Calculated properties

## TaIrGa [P-62m]
PBEsol with spin–orbit coupling results
Tc (μ* = 0.10): 1.4 K
Tc (μ* = 0.16): 0.32 K

## Na3P(0001) contacted by Pd(111)
r2SCAN+rVV10 with HSE06 band edges results
remark: this method failed a lab check: a barrier's change between two metals on one substrate
electron injection barrier: -0.172 eV
hole injection barrier: 1.33 eV

## C13H3BBr6F2N2S [P-1]
r2SCAN+rVV10 results
calculated band gap: 1.40 eV

## lithium niobium oxide Li6Nb2O7 [P-1], vacancy on the lithium sublattice (V_Li), Wyckoff 2i, x = 0.26, y = 0.12, z = 0.15, growth conditions giving the defect its lowest formation energy
r2SCAN with HSE06 band edges results
remark: further charges may be stable; By its imaginary polar vibration the perfect crystal would distort at 0 K, and these numbers are for the undistorted form
formation energy E_f of the defect with charge +3 for a Fermi level at the top of the valence band: -1.18 eV
formation energy E_f of the defect with charge +2 for a Fermi level at the top of the valence band: -0.64 eV
formation energy E_f of the defect with charge +1 for a Fermi level at the top of the valence band: -0.03 eV
formation energy E_f of the defect with charge -1 for a Fermi level at the top of the valence band: 1.60 eV

## BaAu2SiTe4 [I222], (010) surface, ending in 2 Te over BaAu2Si
r2SCAN+rVV10 results
tensile surface stress τ averaged over in-plane directions: 0.6 N/m

## Sb4Se3 [R-3m], free holes
HSE06 with spin–orbit coupling results
300 K Seebeck coefficient when doped to 1e+18 carriers per cubic centimeter: 78 uV/K
300 K Seebeck coefficient when doped to 1e+19 carriers per cubic centimeter: 147 uV/K
300 K Seebeck coefficient when doped to 1e+20 carriers per cubic centimeter: 68 uV/K

## Y-Sc-Pd-Ga compound YSc2Pd4Ga [R-3m]
r²SCAN results
electron occupation of the 4s subshell per gallium atom: 1.2
mean energy of the filled gallium 4s states measured from the Fermi level: -6.88 eV
electron occupation of the 4p subshell per gallium atom: 2.5
mean energy of the filled gallium 4p states measured from the Fermi level: -3.19 eV

## K2Pt [Fm-3m]
r2SCAN shifted to the HSE06 gap with spin–orbit coupling results
static refractive index n(0): 2.34
clamped-ion dielectric permittivity ε(∞): 5.50
n(589 nm): 3.01
photon energy hν at the 1 per micron onset of direct absorption: 1.89 eV
calculated absorption onset energy minus bandgap: 0.08 eV
photon energy hν at the 10 per micron onset of direct absorption: 2.17 eV

## NaZrO(PO4) [C2/c]
r2SCAN shifted to the HSE06 gap results
photon energy hν at the 1 per micron onset of direct absorption: 6.28 eV
calculated absorption onset energy minus bandgap: 0.40 eV
photon energy hν at the 10 per micron onset of direct absorption: 6.39 eV
coefficient of direct absorption for 589 nm light: 0.00 per μm
η_max of an ideal 0.5 μm thick solar cell (direct transitions only): 0.0 %

## barium dititanate (BaTi2O5) [C2], neutral vacancy on the oxygen sublattice (V_O), 4c position, (x, y, z) = (0.04, 0.02, 0.71), oxygen-rich environment
r²SCAN results
E_f: 4.56 eV

## Tl2Pt2O7 [Fd-3m]
r²SCAN results
principal EFG component Vzz at the Tl site: -20.9 ×10²¹ V/m²
electric field gradient asymmetry η at the thallium nucleus: 0.00

## potassium thorium plutonium selenide K3Th2PuSe6 [C2/m]
HSE results
calculated band gap: 0.00 eV

## Y-Ni-Rh compound YNiRh [P-6m2], using the YNiCu cell parameters
r²SCAN results
remark: doubtful: the average over energy may be far from the value at the Fermi level itself, and can even change the other way
DOS within ~0.2 eV of EF: 0.390 states/eV per atom

## Bi(0001) on a BaAgP(0001) substrate
r2SCAN+rVV10 results
shortest nearest-neighbour distance across the interface: 3.66 Å
interface dipole potential: 2.15 eV

## Zr3Pd2In [P4/mmm]
r²SCAN results
unscreened plasma frequency: 4.20 eV
root mean square (RMS) electron velocity on the Fermi surface: 4.14 ×10⁵ m/s
bulk resistivity × electron mean free path: 12.7 ×10⁻¹⁶ Ω m²
lowest plasma frequency ωp: 3.69 eV
largest principal plasma frequency: 4.44 eV
figure of merit ρλ along the optimal transport axis: 11.0 ×10⁻¹⁶ Ω m²

## La2PdGe2 [C2/m], neutral Ge-on-Pd antisite, 30-atom cell
rev-vdW-DF2 results
DOS within ~0.4 eV of EF: 0.616 states/eV per atom

## Mg-Ag-Ga compound MgAg2Ga5 [Pbam]
r²SCAN results
ε1 at 633 nm: -29
ε2 at 633 nm: 27

## cesium acetylide (Cs2C2) [P-62m]
HSE results
calculated band gap: 4.11 eV

## ordered In0.125Al0.875N [Cm]
r2SCAN shifted to the HSE06 gap results
static refractive index n(0): 2.06
clamped-ion dielectric permittivity ε(∞): 4.24
n(589 nm): 2.10
optical birefringence (λ → ∞): 0.036
Δn at 589 nm: 0.041
Abbe's number: 36

## cesium indium plutonium oxide Cs2InPu3O12 [R-3m]
r2SCAN shifted to the HSE06 gap results
calculated absorption onset energy minus bandgap: 0.06 eV
photon energy hν at the 10 per micron onset of direct absorption: 2.27 eV
coefficient of direct absorption for 589 nm light: 0.40 per μm
η_max of an ideal 0.5 μm thick solar cell (direct transitions only): 19.4 %

## Rh-Cu-Al compound Rh6CuAl5 [Cmmm]
r²SCAN results
ε2^inter(0.5 eV): 39
ε2^inter(0.75 eV): 25
ε2^inter(1 eV): 22
ε2^inter(1.25 eV): 21
ε2^inter(1.5 eV): 22
ε2^inter(2 eV): 19

## copper magnesium oxide Cu2MgO3 [Pmmn], at T = 600 K
r²SCAN results
phonon frequency below which 50% of the heat is carried: 65 cm-1
phonon frequency below which 90% of the heat is carried: 251 cm-1

## Ba-Rh-Zn compound Ba3Rh4Zn4 [I-43m]
r²SCAN results
bulk modulus K: 72 GPa

## β-silicon nitride [P63/m], silicon-on-nitrogen antisite neighboring a hydrogen interstitial (Si_N–H_i)
HSE results
remark: shallow levels aren't counted
most positive stable charge state: 2 e
most negative stable charge state: -2 e